Calculations on monoclinic CdAl$_{4}$O$_{7}$ (cadmium aluminum oxide) (C2/c) with DD-RSH-CAM with spin-orbit coupling yield a calculated excess of the least direct gap over the band gap by DD-RSH-CAM of 0.00 eV.
Calculations on cubic Li$_{2}$Cd$_{3}$Te$_{4}$ (lithium cadmium telluride) (P-43m) with DD-RSH-CAM with spin-orbit coupling yield a calculated excess of the least direct gap over the band gap by DD-RSH-CAM of 0.00 eV.
Calculations on rhombohedral MgGa$_{3}$ZrN$_{5}$ (magnesium gallium zirconium nitride) (R3m) with DD-RSH-CAM with spin-orbit coupling yield a calculated excess of the least direct gap over the band gap by DD-RSH-CAM of 0.37 eV.
Calculations on tetragonal Ba$_{3}$In$_{2}$O$_{6}$ (barium indium oxide) (I4/mmm) with DD-RSH-CAM with spin-orbit coupling yield a calculated excess of the least direct gap over the band gap by DD-RSH-CAM of 0.82 eV.